GGA-PBEsol predicts that Ag2HgSnSSe3 (space group Cm) has a conventional cell volume (16 atoms) of 423.4 Å³.

r2SCAN meta-GGA gives NbAg (space group Pmma) a volume of the unit cell of 69.36 Å³ and a number of atoms in the cell of 4.

HSE06+D3(BJ) gives HfZr2NbTe8 (space group P2/m, no. 10) a conventional cell volume (Z = 1) of 318.5 Å³.

r2SCAN+rVV10 predicts that ordered In0.5Al0.5Bi (space group Pna21, no. 33) has a volume of the unit cell (16 atoms) of 554.6 Å³.

PET-OMat-S (machine-learned potential) gives BaAg2 (space group P6/mmm) a volume of the unit cell (3 atoms) of 92.22 Å³.

r2SCAN meta-GGA predicts that Hf3PdAu2Al3 (space group I-4m2, no. 119) has a conventional cell volume (18 atoms) of 362.7 Å³ and a volume per atom of 20.15 Å³.

PET-OMat-S (machine-learned potential) predicts that AgNi2Ga (space group P4/mmm, no. 123) has a cell volume V (Z = 1) of 52.93 Å³.

r2SCAN+rVV10 predicts that NiBTe3 (space group P-3, no. 147) has a unit-cell volume of 1347 Å³ and a number of formula units Z of 12.